Simulation summary

rVV10 gives NiCo3F4Br4 (Cm) a volume of the conventional unit cell (Z = 2) of 450.1 Å³. MACE-MPA-0 (machine-learned potential) gives LaLu2Ni4Zn2 (C2/m) a volume of the conventional unit cell (Z = 2) of 322.0 Å³. r2SCAN meta-GGA gives CdLu2S4 (Fd-3m) a volume of the conventional unit cell (Z = 8) of 1359 Å³ and a volume per atom of 24.26 Å³. rVV10 predicts that MnW2Se4Te2 (P3m1) (remark: not the ground state) has a volume of the conventional unit cell of 209.0 Å³ and a number of formula units Z of 1. PET-OMat-S (machine-learned potential) predicts that Ti2BSn (P6_3/mmc) has a volume of the conventional unit cell (Z = 2) of 129.3 Å³. r2SCAN meta-GGA gives Hf2ZnGa (Amm2) a volume of the conventional unit cell (8 atoms) of 145.5 Å³. EAM (force field) gives Al2CuAg (P-6m2) (remark: doubtful: it relaxed to a cell whose proportions differ from the given one's by over 8%) a volume of the conventional unit cell of 62.44 Å³, a number of atoms in the cell of 4 and a volume per atom of 15.61 Å³. PET-OMat-S (machine-learned potential) gives ordered CdS0.5Se0.5 (P-4m2) a volume of the conventional unit cell (4 atoms) of 111.9 Å³. r²SCAN+rVV10 predicts that YTe5 (Cmcm) has a volume of the conventional unit cell of 861.6 Å³, a number of formula units Z of 4 and a volume per atom of 35.90 Å³. r²SCAN+U+rVV10 predicts that Sn2MnTlCl8 (P-1) has a volume of the conventional unit cell (Z = 1) of 320.5 Å³. r²SCAN+rVV10 predicts that Ca(OH)2·2H2O (Cm) has a volume of the conventional unit cell (Z = 2) of 175.8 Å³. r2SCAN meta-GGA predicts that Sn2NiLa6 (Fm-3m) has a volume of the conventional unit cell (36 atoms) of 1120 Å³.